Calculated properties

Formula	Symmetry	System	Functional	Remark	Result	experimental value
Na2ZrGeO5	P21/c, #14	-	r2SCAN	-	⟨V_Bader⟩(Na) 8.8 Å³; ⟨V_Bader⟩(Zr) 10.1 Å³; ⟨V_Bader⟩(Ge) 8.1 Å³; ⟨V_Bader⟩(O) 16.6 Å³	-
Y2Tl2SSe3	P3m1	-	r2SCAN	-	ΔE_f -1.65 eV atom⁻¹	-
HfCu8In3	R3m, #160	-	r2SCAN	-	mean Bader charge on hafnium atoms 1.58 e; mean Bader charge on copper atoms -0.29 e; mean Bader charge on indium atoms 0.25 e	-
Hf(P2S6)2	I41/a	-	r2SCAN	-	V_zz(Hf) 1.08 ×10²¹ V/m²; η_Q(Hf) 0.00; modulus of the hafnium nuclear quadrupole coupling e²Qq/h 88.0 MHz; highest Hf NQR frequency 18.9 MHz; V_zz(P) -3.27 ×10²¹ V/m²; η_Q(P) 0.60	-
Cs2Li2GeO4	P-1, #2	-	r2SCAN	-	electron–LO-phonon coupling constant α_e 3.11; electron polaron binding energy 118 meV; electron polaron mass 0.82 m_0; hole Fröhlich coupling constant 10.6; average LO phonon energy 36 meV	-
La4CO3	Cmmm	-	r2SCAN	-	Im ε_inter at ħω = 3 eV 1.9; Im ε_inter at ħω = 5 eV 2.4	-
TiO2	I41/amd, #141	-	PBEsol	-	CBM effective mass 0.92 m_0	TiO2 (anatase, I41/amd): electron mass 1 m_e (approximate)
chalcopyrite AgAlS2	-	interstitial Ag	DD-RSH-CAM	further charges may be stable	transition level (+/-) above E_v 3.58 eV; transition level (+/-) below E_c 0.27 eV	-
Mn3WO6	R3	at 300 K	r2SCAN+U	-	lattice contribution to the thermal conductivity along a within one grain of size 100 nm 2.6 W/m-K; phonon thermal conductivity in the b direction inside one 100 nm grain 2.6 W/m-K; intragranular κ_lat along the c axis (grain size 100 nm) 2.3 W/m-K	-
Mo3Mn8Ru	P3m1, #156	-	r2SCAN	-	density of states at the Fermi level 0.87 per eV per atom	-
RbAlVF6	Imma, #74	-	r2SCAN+U	-	ΔE_f -3.46 eV atom⁻¹	-
C4H4N8	P21/c	-	r2SCAN	-	r2SCAN gap without SOC 2.85 eV	-
Sc2Pd8Si	Immm, #71	-	r2SCAN	-	Sc 3d orbital occupancy per atom 1.7; mean energy of the filled scandium 3d states measured from the Fermi level -2.68 eV; Pd 4d orbital occupancy per atom 9.3; mean energy of the filled palladium 4d states measured from the Fermi level -3.05 eV; Si 3p orbital occupancy per atom 2.7; mean energy of the filled silicon 3p states measured from the Fermi level -4.22 eV	-
SrAu3Sb2	P-1, #2	-	r2SCAN+rVV10	-	mean Bader charge on strontium atoms 1.45 e; mean Bader charge on gold atoms -0.53 e; mean Bader charge on antimony atoms 0.07 e	-
Al2MoO4(SeO3)2	Pnma, #62	-	r2SCAN	-	Se–O nearest-neighbor distance 1.68 Å; Mo–O nearest-neighbor distance 1.70 Å; Al–O nearest-neighbor distance 1.86 Å	-
Al3P2Sb	I-4m2	+2% biaxial strain in the (001) plane	HSE06	-	calculated min. direct gap 1.849 eV	-
V0.5Ni0.5B	Cmcm, #63	random-alloy phase	r2SCAN	-	E_mix 101.6 meV atom⁻¹; mixing enthalpy interaction parameter 0.813 eV per shared site; ρ 6.37 g/cc; volume in excess of the Vegard's law prediction 1.5 %	-
CaAs	P-62m, #189	p-type conduction	r2SCAN + SOC	The undoped crystal's own electrons and holes change the coefficient by 10 μV/K or more up to 10¹⁹ per cm³ at 300 K, up to 10²⁰ at 600 K and up to 10²⁰ at 900 K, and the second set's often at heavier doping and lower temperature too. Those values, of which some even have their sign reversed, hang on the gap, and on giving electrons and holes the same relaxation time. r2SCAN can close a real gap. HSE06 gives these bands a gap of 0.27 eV	highest power factor normalised by the relaxation time at 600 K with a Seebeck coefficient of magnitude no less than 100 microvolts per K 11 ×10¹⁰ W/(m K² s); highest power factor normalised by the relaxation time at 900 K with a Seebeck coefficient of magnitude no less than 100 microvolts per K 21 ×10¹⁰ W/(m K² s)	-
Sc3PdAu2In3	P-62m	-	r2SCAN	-	resistivity × MFP, worst axis 87.6 ×10⁻¹⁶ Ω m²	-
YAgSe2	P212121, #19	-	r2SCAN	-	electron–LO-phonon coupling constant α_e 1.65; electron polaron binding energy 44 meV; electron polaron mass 1.4 m_0; hole Fröhlich coupling constant 1.24; E_bind of the hole polaron 33 meV; m_pol (holes) 0.71 m_0	-
MgNiBr4	R-3m	-	r2SCAN+U+rVV10	-	modulus of the nickel nuclear quadrupole coupling e²Qq/h 0.510 MHz; highest Ni NQR frequency 0.255 MHz	-
Ag2CdGeTe4	I-4	-	HSE06	-	calculated minimum vertical gap between the valence and conduction bands 0.84 eV; ρ 5.82 g/cc; signed distance to the hull of all other phases (positive above) -9 meV atom⁻¹	-
NbV2Si6	C222	-	r2SCAN	-	real part of the dielectric constant at a wavelength of 633 nm 17; imaginary part of the dielectric constant at a wavelength of 633 nm 24	-
Ca2InBi3	C2/c, #15	-	r2SCAN+rVV10	-	absorption cross section per particle volume (C_abs/V) for a small sphere immersed in water, 400 to 700 nm 19 μm²/μm³; absorption cross section per particle volume (C_abs/V) for a small sphere immersed in water, 700 to 1350 nm 4.4 μm²/μm³	-